First-principles data

crystal; symmetry; method; bulk over shear modulus; longitudinal sound speed [km/s]; transverse sound speed [km/s]; mean sound speed [km/s]; Debye temperature [K]; minimum lattice thermal conductivity [W/(m K)]
C12H12NO2P; P21; r²SCAN+rVV10; 1.82; 3.77; 2.12; 2.36; 330; 0.98